Calculated properties

Within r2SCAN+rVV10, RbAg2TaBr8 (P-1) is found to have a mean Bader basin volume (Rb) of 29.9 Å³, a mean Bader basin volume (Ag) of 22.3 Å³, a mean Bader basin volume (Ta) of 12.2 Å³ and a mean Bader basin volume (Br) of 36.3 Å³. AcAmB12 (P4/mmm) was studied in r²SCAN, where its mean Bader basin volume (Ac) equals 21.4 Å³, its mean Bader basin volume (Am) equals 19.9 Å³ and its mean Bader basin volume (B) equals 8.7 Å³. Within r²SCAN, TaFe4Ga (F-43m) is found to have a mean Bader basin volume (Ta) of 15.0 Å³, a mean Bader basin volume (Fe) of 12.1 Å³ and a mean Bader basin volume (Ga) of 14.0 Å³. Within r2SCAN+rVV10, PdSn4As2 (C2/m) is found to have a mean Bader basin volume (Pd) of 22.1 Å³, a mean Bader basin volume (Sn) of 24.6 Å³ and a mean Bader basin volume (As) of 27.8 Å³. SrCa6La (C2/m) was studied in r²SCAN, where its mean Bader basin volume (Sr) equals 34.2 Å³, its mean Bader basin volume (Ca) equals 37.1 Å³ and its mean Bader basin volume (La) equals 100.0 Å³. AgIn3Se5 (P1) was studied in r2SCAN+rVV10, where its mean Bader basin volume (Ag) equals 23.7 Å³, its mean Bader basin volume (In) equals 21.0 Å³ and its mean Bader basin volume (Se) equals 32.9 Å³. Cu(O2)F3 (P2/m) was studied in r2SCAN+rVV10, where its mean Bader basin volume (Cu) equals 7.2 Å³, its mean Bader basin volume (O) equals 12.9 Å³ and its mean Bader basin volume (F) equals 13.0 Å³. Y8AsTe4Se3 (R-3m) was studied in r2SCAN+rVV10, where its mean Bader basin volume (Y) equals 16.6 Å³, its mean Bader basin volume (As) equals 33.5 Å³, its mean Bader basin volume (Te) equals 40.0 Å³ and its mean Bader basin volume (Se) equals 31.9 Å³. Within r²SCAN, Y3IrPtAl2Sn2 (Amm2) is found to have a mean Bader basin volume (Y) of 15.9 Å³, a mean Bader basin volume (Ir) of 32.8 Å³, a mean Bader basin volume (Pt) of 26.9 Å³, a mean Bader basin volume (Al) of 10.5 Å³ and a mean Bader basin volume (Sn) of 33.1 Å³. CaGd2O4 (Fd-3m) was studied in r²SCAN, where its mean Bader basin volume (Ca) equals 14.7 Å³, its mean Bader basin volume (Gd) equals 14.7 Å³ and its mean Bader basin volume (O) equals 17.8 Å³. Within r2SCAN+U, ScCrO3 (Pnma) is found to have a mean Bader basin volume (Sc) of 8.4 Å³, a mean Bader basin volume (Cr) of 7.4 Å³ and a mean Bader basin volume (O) of 11.3 Å³. La9Co2In3 (P-3m1) was studied in r²SCAN, where its mean Bader basin volume (La) equals 28.2 Å³, its mean Bader basin volume (Co) equals 19.8 Å³ and its mean Bader basin volume (In) equals 47.9 Å³. Within r2SCAN+rVV10, Cd2SbBr (I-42d) is found to have a mean Bader basin volume (Cd) of 27.1 Å³, a mean Bader basin volume (Sb) of 43.0 Å³ and a mean Bader basin volume (Br) of 39.2 Å³. Within r2SCAN+rVV10, C11H12Cl4CuN2 (C2/c) is found to have a mean Bader basin volume (N) of 10.6 Å³, a mean Bader basin volume (H) of 5.5 Å³, a mean Bader basin volume (Cu) of 13.8 Å³, a mean Bader basin volume (C) of 9.9 Å³ and a mean Bader basin volume (Cl) of 31.9 Å³. Within r2SCAN+rVV10, Sr2PdAs2 (C2/m) is found to have a mean Bader basin volume (Sr) of 19.7 Å³, a mean Bader basin volume (Pd) of 24.7 Å³ and a mean Bader basin volume (As) of 31.7 Å³. Within r2SCAN+rVV10, In3SbTe2 (P-3m1) is found to have a mean Bader basin volume (In) of 22.6 Å³, a mean Bader basin volume (Sb) of 32.8 Å³ and a mean Bader basin volume (Te) of 36.2 Å³. Rb3SrCd2F9 (P-3m1) was studied in r²SCAN, where its mean Bader basin volume (Rb) equals 27.1 Å³, its mean Bader basin volume (Sr) equals 16.2 Å³, its mean Bader basin volume (Cd) equals 13.8 Å³ and its mean Bader basin volume (F) equals 16.8 Å³. MnFeF4 (Pnc2) was studied in r2SCAN+U, where its mean Bader basin volume (Mn) equals 10.1 Å³, its mean Bader basin volume (Fe) equals 9.8 Å³ and its mean Bader basin volume (F) equals 13.9 Å³. Pd6SiSb2 (P-62m) was studied in r²SCAN, where its mean Bader basin volume (Pd) equals 16.8 Å³, its mean Bader basin volume (Si) equals 10.2 Å³ and its mean Bader basin volume (Sb) equals 18.6 Å³. KCdCrF6 (P-31c) was studied in r2SCAN+U, where its mean Bader basin volume (K) equals 20.7 Å³, its mean Bader basin volume (Cd) equals 15.2 Å³, its mean Bader basin volume (Cr) equals 7.5 Å³ and its mean Bader basin volume (F) equals 16.5 Å³. RbLa9Ir4O24 (I4/m) was studied in r²SCAN, where its mean Bader basin volume (Rb) equals 23.1 Å³, its mean Bader basin volume (La) equals 17.9 Å³, its mean Bader basin volume (Ir) equals 11.3 Å³ and its mean Bader basin volume (O) equals 12.8 Å³. Ba3MnGe2O8 (P-3m1) was studied in r2SCAN+U, where its mean Bader basin volume (Ba) equals 23.2 Å³, its mean Bader basin volume (Mn) equals 9.7 Å³, its mean Bader basin volume (Ge) equals 7.8 Å³ and its mean Bader basin volume (O) equals 15.0 Å³. Within r2SCAN+rVV10, KPb2LaCl8 (Pmmm) is found to have a mean Bader basin volume (K) of 19.6 Å³, a mean Bader basin volume (Pb) of 23.8 Å³, a mean Bader basin volume (La) of 20.6 Å³ and a mean Bader basin volume (Cl) of 30.4 Å³. Within r²SCAN, Mg5Pd2 (Ibam) is found to have a mean Bader basin volume (Mg) of 7.3 Å³ and a mean Bader basin volume (Pd) of 46.6 Å³.